DFT results

Q: What does r2SCAN give for InPtSc (P-62m, #189)?
A: The plasma frequency is 3.72 eV, the rms Fermi velocity is 3.63 ×10⁵ m/s, the resistivity times mean free path is 15.2 ×10⁻¹⁶ Ω m², the lowest plasma frequency is 3.13 eV, the highest plasma frequency is 4.68 eV and the resistivity times mean free path along best axis is 9.44 ×10⁻¹⁶ Ω m².